formula; space group; theory; result
SnZrS3Se; Cm; rVV10; volume of the unit cell (12 atoms) 293.9 Å³
Ta2NbIrNi2; I4mm; LDA; "unit cell volume 342.4 Å³; number of formula units Z 4"
AgPt₁₅Pd₄; P4/mmm, #123; r2SCAN; cell volume V (20 atoms) 305.0 Å³
Ga₂IrSc₅; I4/mmm, #139; PBEsol; conventional cell volume (16 atoms) 296.5 Å³
WMo3P6Sb2; Cm; r2SCAN; "unit cell volume 394.2 Å³; number of formula units Z 2"
AgCo; P4/nmm, #129; PBEsol; unit cell volume (4 atoms) 54.49 Å³
Bi₂NdTl₃S₆; C2/m, #12; r²SCAN+rVV10; "cell volume 649.2 Å³; number of formula units Z 2"
Al2Te3; R-3c; PBEsol; "unit cell volume (hexagonal axes, 30 atoms) 795.5 Å³; volume per atom 26.52 Å³"
Cu₅Co; Pm, #6; PET-OMat-S (machine-learned potential); "unit cell volume (6 atoms) 69.93 Å³; volume per atom 11.66 Å³"
A15 Mo₃Si; Pm3̄n, #223; PBEsol; "unit cell volume 114.9 Å³; number of atoms in the cell 8"
LiGeTaO₅; C2/c, #15; PBE; "volume of the conventional unit cell 413.8 Å³; number of atoms in the cell 32"
Tc₃Ti₃BP₂; P6̄2m, #189; r2SCAN; "unit-cell volume (9 atoms) 116.4 Å³; volume per atom 12.93 Å³"